Bi2Ge3S6 (C2/m), free carriers (electrons) / HSE06 + spin-orbit coupling / Seebeck coefficient at 600 K (doping 1e+18 per cm³) -321 μV/K / Seebeck coefficient at 600 K (doping 1e+19 per cm³) -238 μV/K / Seebeck coefficient at 600 K (doping 1e+20 per cm³) -91 μV/K / Seebeck coefficient at 600 K (doping 1e+21 per cm³) -63 μV/K
Sr2ZnWO6 (strontium zinc tungsten oxide) (P2_1/c), free carriers (electrons) / r2SCAN + spin-orbit coupling / Seebeck coefficient at 600 K (doping 1e+18 per cm³) -799 μV/K / Seebeck coefficient at 600 K (doping 1e+19 per cm³) -600 μV/K / Seebeck coefficient at 600 K (doping 1e+20 per cm³) -403 μV/K / Seebeck coefficient at 600 K (doping 1e+21 per cm³) -211 μV/K
BaZrWO6 (barium zirconium tungsten oxide) (P-31c), free carriers (electrons) / HSE06 + spin-orbit coupling / Seebeck coefficient at 600 K (doping 1e+18 per cm³) -781 μV/K / Seebeck coefficient at 600 K (doping 1e+19 per cm³) -583 μV/K / Seebeck coefficient at 600 K (doping 1e+20 per cm³) -384 μV/K / Seebeck coefficient at 600 K (doping 1e+21 per cm³) -186 μV/K
TiCaSiO5 (C2/c), p-type carriers / HSE06 + spin-orbit coupling / Seebeck coefficient at 600 K (doping 1e+18 per cm³) 813 μV/K / Seebeck coefficient at 600 K (doping 1e+19 per cm³) 614 μV/K / Seebeck coefficient at 600 K (doping 1e+20 per cm³) 416 μV/K / Seebeck coefficient at 600 K (doping 1e+21 per cm³) 222 μV/K
Cs2LiVO4 (cesium lithium vanadium oxide) (Cmc2_1), p-type carriers / HSE06 + spin-orbit coupling (remark: The holes are so heavy that they may hop rather than move in bands, which the calculation assumes) / Seebeck coefficient at 600 K (doping 1e+18 per cm³) 822 μV/K / Seebeck coefficient at 600 K (doping 1e+19 per cm³) 623 μV/K / Seebeck coefficient at 600 K (doping 1e+20 per cm³) 425 μV/K / Seebeck coefficient at 600 K (doping 1e+21 per cm³) 226 μV/K
L12 LuAl3 (Pm-3m), electrons / HSE06 + spin-orbit coupling / Seebeck coefficient at 600 K (doping 1e+18 per cm³) 1 μV/K / Seebeck coefficient at 600 K (doping 1e+19 per cm³) 1 μV/K / Seebeck coefficient at 600 K (doping 1e+20 per cm³) 1 μV/K / Seebeck coefficient at 600 K (doping 1e+21 per cm³) 1 μV/K
YZnInSe3 (yttrium zinc indium selenide) (Cmcm), free carriers (electrons) / r2SCAN + spin-orbit coupling / Seebeck coefficient at 600 K (doping 1e+18 per cm³) -729 μV/K / Seebeck coefficient at 600 K (doping 1e+19 per cm³) -531 μV/K / Seebeck coefficient at 600 K (doping 1e+20 per cm³) -334 μV/K / Seebeck coefficient at 600 K (doping 1e+21 per cm³) -148 μV/K
BaTiV2O8 (barium titanium vanadium oxide) (C2/m), p-type carriers / r2SCAN + spin-orbit coupling / Seebeck coefficient at 600 K (doping 1e+18 per cm³) 741 μV/K / Seebeck coefficient at 600 K (doping 1e+19 per cm³) 542 μV/K / Seebeck coefficient at 600 K (doping 1e+20 per cm³) 345 μV/K / Seebeck coefficient at 600 K (doping 1e+21 per cm³) 153 μV/K
ZnAs (zinc arsenide) (Pbca), p-type carriers / HSE06 + spin-orbit coupling / Seebeck coefficient at 600 K (doping 1e+18 per cm³) 504 μV/K / Seebeck coefficient at 600 K (doping 1e+19 per cm³) 309 μV/K / Seebeck coefficient at 600 K (doping 1e+20 per cm³) 135 μV/K
BaGaSnH (barium gallium tin hydride) (P3m1), free carriers (electrons) / r2SCAN + spin-orbit coupling (remark: The undoped crystal's own electrons and holes change the coefficient by 10 μV/K or more up to 10¹⁸ per cm³ at 900 K, and the second set's often at heavier doping and lower temperature too. Those values hang on the gap, and on giving electrons and holes the same relaxation time. r2SCAN usually makes a gap too narrow. HSE06 gives these bands a gap of 0.69 eV) / Seebeck coefficient at 600 K (doping 1e+18 per cm³) -379 μV/K / Seebeck coefficient at 600 K (doping 1e+19 per cm³) -250 μV/K / Seebeck coefficient at 600 K (doping 1e+20 per cm³) -175 μV/K / Seebeck coefficient at 600 K (doping 1e+21 per cm³) -66 μV/K
orthorhombic FeSi2, p-type carriers / r2SCAN + spin-orbit coupling (remark: The undoped crystal's own electrons and holes change the coefficient by 10 μV/K or more up to 10¹⁹ per cm³ at 900 K, and the second set's often at heavier doping and lower temperature too. Those values hang on the gap, and on giving electrons and holes the same relaxation time. HSE06 gives these bands a gap of 1.60 eV) / Seebeck coefficient at 600 K (doping 1e+18 per cm³) 625 μV/K / Seebeck coefficient at 600 K (doping 1e+19 per cm³) 431 μV/K / Seebeck coefficient at 600 K (doping 1e+20 per cm³) 257 μV/K / Seebeck coefficient at 600 K (doping 1e+21 per cm³) 122 μV/K
Cu2InAlSe4 (I-4), holes / r2SCAN + spin-orbit coupling (remark: The undoped crystal's own electrons and holes change the coefficient by 10 μV/K or more up to 10¹⁸ per cm³ at 600 K and up to 10¹⁹ at 900 K, and the second set's often at heavier doping and lower temperature too. Those values, of which some even have their sign reversed, hang on the gap, and on giving electrons and holes the same relaxation time. r2SCAN usually makes a gap too narrow. HSE06 gives these bands a gap of 1.42 eV) / Seebeck coefficient at 600 K (doping 1e+18 per cm³) 687 μV/K / Seebeck coefficient at 600 K (doping 1e+19 per cm³) 515 μV/K / Seebeck coefficient at 600 K (doping 1e+20 per cm³) 321 μV/K / Seebeck coefficient at 600 K (doping 1e+21 per cm³) 149 μV/K
SrCdGe (strontium cadmium germanide) (Pnma), free carriers (electrons) / HSE06 + spin-orbit coupling / Seebeck coefficient at 600 K (doping 1e+18 per cm³) -40 μV/K / Seebeck coefficient at 600 K (doping 1e+19 per cm³) -43 μV/K / Seebeck coefficient at 600 K (doping 1e+20 per cm³) -65 μV/K / Seebeck coefficient at 600 K (doping 1e+21 per cm³) -70 μV/K
α-quartz SiO2, free carriers (electrons) / r2SCAN + spin-orbit coupling / Seebeck coefficient at 600 K (doping 1e+18 per cm³) -494 μV/K / Seebeck coefficient at 600 K (doping 1e+19 per cm³) -298 μV/K / Seebeck coefficient at 600 K (doping 1e+20 per cm³) -124 μV/K
La2ZnPtO6 (lanthanum zinc platinum oxide) (P2_1/c), free carriers (electrons) / HSE06 + spin-orbit coupling / Seebeck coefficient at 600 K (doping 1e+18 per cm³) -686 μV/K / Seebeck coefficient at 600 K (doping 1e+19 per cm³) -487 μV/K / Seebeck coefficient at 600 K (doping 1e+20 per cm³) -292 μV/K / Seebeck coefficient at 600 K (doping 1e+21 per cm³) -118 μV/K
AlPO4 (P6_222), free carriers (electrons) / r2SCAN + spin-orbit coupling / Seebeck coefficient at 600 K (doping 1e+18 per cm³) -503 μV/K / Seebeck coefficient at 600 K (doping 1e+19 per cm³) -307 μV/K / Seebeck coefficient at 600 K (doping 1e+20 per cm³) -134 μV/K
La5O2NS4 (C2/m), electrons / HSE06 + spin-orbit coupling / Seebeck coefficient at 600 K (doping 1e+18 per cm³) -630 μV/K / Seebeck coefficient at 600 K (doping 1e+19 per cm³) -432 μV/K / Seebeck coefficient at 600 K (doping 1e+20 per cm³) -241 μV/K / Seebeck coefficient at 600 K (doping 1e+21 per cm³) -80 μV/K
LiAgV2O4F4 (P2/c), holes / r2SCAN + spin-orbit coupling (remark: The holes are so heavy that they may hop rather than move in bands, which the calculation assumes) / Seebeck coefficient at 600 K (doping 1e+18 per cm³) 870 μV/K / Seebeck coefficient at 600 K (doping 1e+19 per cm³) 671 μV/K / Seebeck coefficient at 600 K (doping 1e+20 per cm³) 473 μV/K / Seebeck coefficient at 600 K (doping 1e+21 per cm³) 276 μV/K
C6H6N4O3Pb (P-1), p-type carriers / HSE06 + spin-orbit coupling / Seebeck coefficient at 600 K (doping 1e+18 per cm³) 749 μV/K / Seebeck coefficient at 600 K (doping 1e+19 per cm³) 550 μV/K / Seebeck coefficient at 600 K (doping 1e+20 per cm³) 351 μV/K / Seebeck coefficient at 600 K (doping 1e+21 per cm³) 147 μV/K
SnPO3F (P2_1/c), p-type carriers / HSE06 + spin-orbit coupling / Seebeck coefficient at 600 K (doping 1e+18 per cm³) 677 μV/K / Seebeck coefficient at 600 K (doping 1e+19 per cm³) 479 μV/K / Seebeck coefficient at 600 K (doping 1e+20 per cm³) 286 μV/K / Seebeck coefficient at 600 K (doping 1e+21 per cm³) 115 μV/K
Ba3ThSe7 (barium thorium selenide) (Imm2), p-type carriers / r2SCAN + spin-orbit coupling (remark: The undoped crystal's own electrons and holes change the coefficient by 10 μV/K or more up to 10¹⁹ per cm³ at 900 K, and the second set's often at heavier doping and lower temperature too. Those values hang on the gap, and on giving electrons and holes the same relaxation time. r2SCAN usually makes a gap too narrow. HSE06 gives these bands a gap of 1.72 eV) / Seebeck coefficient at 600 K (doping 1e+18 per cm³) 710 μV/K / Seebeck coefficient at 600 K (doping 1e+19 per cm³) 512 μV/K / Seebeck coefficient at 600 K (doping 1e+20 per cm³) 316 μV/K / Seebeck coefficient at 600 K (doping 1e+21 per cm³) 129 μV/K
InGeTe3 (R-3), p-type carriers / r2SCAN + spin-orbit coupling (remark: The undoped crystal's own electrons and holes change the coefficient by 10 μV/K or more up to 10¹⁹ per cm³ at 900 K, and the second set's often at heavier doping and lower temperature too. Those values hang on the gap, and on giving electrons and holes the same relaxation time. r2SCAN usually makes a gap too narrow. HSE06 gives these bands a gap of 0.95 eV) / Seebeck coefficient at 600 K (doping 1e+18 per cm³) 586 μV/K / Seebeck coefficient at 600 K (doping 1e+19 per cm³) 397 μV/K / Seebeck coefficient at 600 K (doping 1e+20 per cm³) 224 μV/K / Seebeck coefficient at 600 K (doping 1e+21 per cm³) 93 μV/K
KLiBeF4 (P63), holes / HSE06 + spin-orbit coupling (remark: The holes are so heavy that they may hop rather than move in bands, which the calculation assumes) / Seebeck coefficient at 600 K (doping 1e+18 per cm³) 863 μV/K / Seebeck coefficient at 600 K (doping 1e+19 per cm³) 664 μV/K / Seebeck coefficient at 600 K (doping 1e+20 per cm³) 466 μV/K / Seebeck coefficient at 600 K (doping 1e+21 per cm³) 266 μV/K
AgAuTe (silver gold telluride) (C2/m), p-type carriers / HSE06 + spin-orbit coupling / Seebeck coefficient at 600 K (doping 1e+18 per cm³) 11 μV/K / Seebeck coefficient at 600 K (doping 1e+19 per cm³) 11 μV/K / Seebeck coefficient at 600 K (doping 1e+20 per cm³) 13 μV/K / Seebeck coefficient at 600 K (doping 1e+21 per cm³) 27 μV/K